Crystal & Symmetry & Theory & Result \\
\hline
W3Ta2MoAl2 & Pm & HSE06 hybrid DFT & volume of the conventional unit cell 126.7 Å³; number of formula units Z 1; volume per atom 15.84 Å³ \\
CePdP & P63/mmc & DFT-LDA & volume of the conventional unit cell 113.4 Å³; number of atoms in the cell 6 \\
ordered GaAs0.375Sb0.625 & P3m1 & DFT (PBEsol) & volume of the conventional unit cell (16 atoms) 421.6 Å³ \\
GaSbSe3 & Pnma & r2SCAN+rVV10 & volume of the conventional unit cell 524.2 Å³; number of atoms in the cell 20 \\
La2AgCuO2Se2 & Pccm & HSE06 hybrid DFT & volume of the conventional unit cell (Z = 2) 307.0 Å³ \\
CaSnO3 & R-3 & rigid-ion Morse (force field) & volume of the conventional unit cell (hexagonal axes) 401.2 Å³; number of atoms in the cell 30 \\
Pd4ZnAl & Pmn21 & PET-MAD-S 1.6 (machine-learned potential) & volume of the conventional unit cell 171.7 Å³; number of atoms in the cell 12 \\
ordered PbZr0.5Hf0.5O3 & Amm2 & MACE-MPA-0 (machine-learned potential) & volume of the conventional unit cell 297.5 Å³; number of atoms in the cell 20; volume per atom 14.87 Å³ \\
copper indium diselenide & P3m1 & r2SCAN meta-GGA & volume of the conventional unit cell (Z = 1) 98.61 Å³ \\
ordered TiI0.5Br1.5 & Pmn21 & r2SCAN+U+rVV10 & volume of the conventional unit cell (12 atoms) 353.0 Å³ \\
Mg3HgS4 & Cmmm & SevenNet-l3i5 (machine-learned potential) & volume of the conventional unit cell 306.4 Å³; number of formula units Z 2; volume per atom 19.15 Å³ \\
Li2SnSe3 & Imm2 & SG4 & volume of the conventional unit cell (12 atoms) 300.8 Å³ \\
Fr2TaF7 & C2/c & r2SCAN meta-GGA & volume of the conventional unit cell (Z = 4) 792.8 Å³ \\
K2PdPt & P-4m2 & optB86b-vdW & volume of the conventional unit cell 131.6 Å³; number of formula units Z 1 \\
K4Ga3BC4 & Imm2 & r2SCAN meta-GGA & volume of the conventional unit cell 393.6 Å³; number of atoms in the cell 24 \\
Ag2ZnIn & Cmmm & DFT (PBEsol) & volume of the conventional unit cell (8 atoms) 139.3 Å³ \\
TiTa2Cr & P4/mmm & DFT (PBEsol) & volume of the conventional unit cell (4 atoms) 62.73 Å³ \\
GeVO4 & I41md & r2SCAN+U & volume of the conventional unit cell (24 atoms) 229.4 Å³ \\
Ge3As2Te6 & R-3m & r2SCAN+rVV10 & volume of the conventional unit cell (hexagonal axes) 893.6 Å³; number of formula units Z 3 \\
CdSb2I2 & R-3m & vdW-DF-cx & volume of the conventional unit cell (hexagonal axes, 15 atoms) 519.3 Å³ \\
Zr2NiPt & P21/m & r2SCAN meta-GGA & volume of the conventional unit cell 143.4 Å³; number of formula units Z 2 \\
Cs2CaS2O8 & R-3m & DFT (PBEsol) & volume of the conventional unit cell (hexagonal axes, 39 atoms) 618.7 Å³; volume per atom 15.86 Å³ \\
HfTiCoNi & Amm2 & r2SCAN meta-GGA & volume of the conventional unit cell 116.5 Å³; number of formula units Z 2 \\
NaCuI2 & R-3m & r2SCAN+rVV10 & volume of the conventional unit cell (hexagonal axes) 328.0 Å³; number of atoms in the cell 12 \\